compound & symmetry & theory & result \\
\hline
Li2In2GeS6 & Cc & r²SCAN & occupation n_5s per In atom 0.9; In 5s-band center vs. VBM (occupied states) -5.68 eV; occupation n_5p per In atom 1.5; occupation n_4s per Ge atom 1.2; Ge 4s-band center vs. VBM (occupied states) -9.58 eV; occupation n_4p per Ge atom 2.2 \\
ZnIn2Se3S & P1 & r2SCAN+rVV10 & occupation n_3d per Zn atom 10; Zn 3d-band center vs. VBM (occupied states) -6.28 eV; occupation n_5s per In atom 1.0; In 5s-band center vs. VBM (occupied states) -5.99 eV; occupation n_5p per In atom 1.6; occupation n_4p per Se atom 4.7 \\
Ag5SF5 & C2/m & r²SCAN & occupation n_4d per Ag atom 9.7; band center ε_4d − EF of occupied Ag states -2.71 eV; occupation n_3p per S atom 4.6; band center ε_3p − EF of occupied S states -4.25 eV; occupation n_2p per F atom 5.7; band center ε_2p − EF of occupied F states -4.00 eV \\
Y6Bi3SbSe2 & C2/m & r2SCAN+rVV10 & occupation n_4d per Y atom 2.0; occupation n_6s per Bi atom 1.6; band center ε_6s − EF of occupied Bi states -11.40 eV; occupation n_6p per Bi atom 3.9; band center ε_6p − EF of occupied Bi states -2.81 eV; occupation n_5s per Sb atom 1.5 \\
RbAgPuSe2S & P21/m & r2SCAN+rVV10 & occupation n_4p per Rb atom 6.0; band center ε_4p − EF of occupied Rb states -10.84 eV; occupation n_4d per Ag atom 9.8; band center ε_4d − EF of occupied Ag states -3.87 eV; occupation n_6d per Pu atom 2.4; occupation n_5f per Pu atom 5.1 \\
Mg2Rh3In & P4/mmm & r²SCAN & occupation n_4d per Rh atom 8.7; band center ε_4d − EF of occupied Rh states -1.86 eV; occupation n_5s per In atom 1.0; band center ε_5s − EF of occupied In states -6.37 eV; occupation n_5p per In atom 2.1; band center ε_5p − EF of occupied In states -3.59 eV \\
U3B2C4 & Immm & r²SCAN & occupation n_6d per U atom 2.5; occupation n_5f per U atom 2.7; band center ε_5f − EF of occupied U states -1.24 eV; occupation n_2p per B atom 2.2; occupation n_2p per C atom 2.9; band center ε_2p − EF of occupied C states -3.25 eV \\
TiNi14Si & P4/mmm & r²SCAN & occupation n_3d per Ti atom 3.0; band center ε_3d − EF of occupied Ti states -2.88 eV; occupation n_3d per Ni atom 8.8; band center ε_3d − EF of occupied Ni states -2.29 eV; occupation n_3p per Si atom 3.2; band center ε_3p − EF of occupied Si states -5.12 eV \\
ZnAl8 & I4/mmm & r²SCAN & occupation n_3d per Zn atom 9.9; band center ε_3d − EF of occupied Zn states -7.96 eV; occupation n_3p per Al atom 2.2; band center ε_3p − EF of occupied Al states -4.53 eV \\
CaBi2InO6 & R3 & r²SCAN & occupation n_6s per Bi atom 1.6; Bi 6s-band center vs. VBM (occupied states) -8.92 eV; occupation n_6p per Bi atom 1.3; Bi 6p-band center vs. VBM (occupied states) -4.30 eV; occupation n_5s per In atom 0.6; In 5s-band center vs. VBM (occupied states) -5.63 eV \\
Li3Pu3VS8 & R-3m & r²SCAN & occupation n_6d per Pu atom 2.2; occupation n_5f per Pu atom 5.3; band center ε_5f − EF of occupied Pu states -1.30 eV; occupation n_3d per V atom 3.6; band center ε_3d − EF of occupied V states -2.02 eV; occupation n_3p per S atom 4.7 \\
Hf3NbN & Pm-3m & r²SCAN & occupation n_5d per Hf atom 2.8; band center ε_5d − EF of occupied Hf states -2.07 eV; occupation n_4d per Nb atom 4.3; band center ε_4d − EF of occupied Nb states -1.31 eV; occupation n_2p per N atom 4.1; band center ε_2p − EF of occupied N states -5.11 eV \\
Ti2V5Mo4 & C2/m & r²SCAN & occupation n_3d per Ti atom 2.9; band center ε_3d − EF of occupied Ti states -1.44 eV; occupation n_3d per V atom 3.9; band center ε_3d − EF of occupied V states -1.46 eV; occupation n_4d per Mo atom 5.5; band center ε_4d − EF of occupied Mo states -2.02 eV \\
CuNiFe4O8 & C2/m & r2SCAN+U & occupation n_3d per Cu atom 9.2; Cu 3d-band center vs. VBM (occupied states) -3.61 eV; occupation n_3d per Ni atom 8.2; Ni 3d-band center vs. VBM (occupied states) -2.90 eV; occupation n_3d per Fe atom 5.7; Fe 3d-band center vs. VBM (occupied states) -6.04 eV \\
V5NiPt4 & P4/mmm & r²SCAN & occupation n_3d per V atom 3.9; band center ε_3d − EF of occupied V states -1.87 eV; occupation n_3d per Ni atom 8.8; band center ε_3d − EF of occupied Ni states -2.49 eV; occupation n_5d per Pt atom 8.8; band center ε_5d − EF of occupied Pt states -4.37 eV \\
MgIn4Ga & Pmmm & r²SCAN & occupation n_4p per Ga atom 1.8; band center ε_4p − EF of occupied Ga states -3.87 eV \\